Computed values

1. Mo$_{2}$Ga$_{2}$C (space group P6$_{3}$/mmc): r2SCAN conventional cell volume (10 atoms) 144.5 Å³
2. FeO$_{2}$ (space group Pbca): r2SCAN+U unit cell volume 110.6 Å³, number of atoms in the cell 12, volume per atom 9.220 Å³
3. CoPd (space group P-6m2): PET-OMat-S (machine-learned potential) volume of the unit cell 26.74 Å³, number of atoms in the cell 2
4. LiZrAs$_{2}$ (space group P4/nmm): r2SCAN unit cell volume 141.5 Å³, number of formula units Z 2, volume per atom 17.69 Å³
5. Ti$_{2}$AsH (space group Cmcm): r2SCAN conventional cell volume (16 atoms) 204.8 Å³, volume per atom 12.80 Å³
6. BaCaPtAl (space group R3m): PBEsol volume of the conventional unit cell (hexagonal axes, 12 atoms) 388.3 Å³
7. BaAgO2 (space group Cmmm): MACE-MPA-0 (machine-learned potential) unit cell volume 140.6 Å³, number of formula units Z 2
8. Sb$_{6}$TeO$_{12}$ (space group R-3): MACE-MPA-0+D3(BJ) (machine-learned potential) volume of the conventional unit cell (hexagonal axes) 932.2 Å³, number of formula units Z 3
9. Cd2SnO4 (space group Pbam): r2SCAN cell volume V (14 atoms) 178.9 Å³
10. Mg$_{3}$In$_{4}$Se$_{9}$ (space group C2): r2SCAN+rVV10 volume of the unit cell (32 atoms) 893.8 Å³
11. B2 TaW: PBE unit cell volume (Z = 1) 34.11 Å³
12. Cd2Hg4TeS3Se2 (space group P1): r2SCAN unit cell volume 341.1 Å³, number of formula units Z 1
13. CsCl-type YbZn: MS0 volume of the unit cell 43.97 Å³, number of formula units Z 1
14. CoNi$_{5}$Ir (space group Cm): r2SCAN volume of the conventional unit cell 156.9 Å³, number of atoms in the cell 14
15. WMoTe$_{4}$ (space group P-6m2): rev-vdW-DF2 unit cell volume 152.5 Å³, number of formula units Z 1, volume per atom 25.42 Å³
16. PbSnO$_{3}$ (space group Amm2): LAK unit cell volume (10 atoms) 140.0 Å³
17. CoSb3 (space group Im-3): r2SCANh unit cell volume 734.7 Å³, number of atoms in the cell 32
18. MgCd$_{2}$Zn$_{3}$Se$_{6}$ (space group P3m1): HSE06 volume of the conventional unit cell 306.8 Å³, number of atoms in the cell 12
19. SiGe$_{5}$N$_{8}$ (space group Pm): LDA unit cell volume 162.4 Å³, number of formula units Z 1
20. Mg4IrPdIn2 (space group P-6m2): MACE-MPA-0 (machine-learned potential) unit cell volume (Z = 1) 160.5 Å³
21. InGa$_{2}$Sb$_{3}$ (space group Cmc2$_{1}$): PBEsol cell volume V (Z = 4) 730.5 Å³
22. Zr$_{2}$Co$_{2}$Au (space group P4/mbm): EAM (force field) (remark: doubtful: it relaxed to a cell whose proportions differ from the given one's by over 8%) cell volume V 170.9 Å³, number of formula units Z 2, volume per atom 17.09 Å³
23. CaAg2GeO4 (space group I-42m): LDA conventional cell volume (16 atoms) 233.9 Å³
24. Cd2OTe (space group P3m1): RPBE volume of the unit cell 105.3 Å³, number of formula units Z 1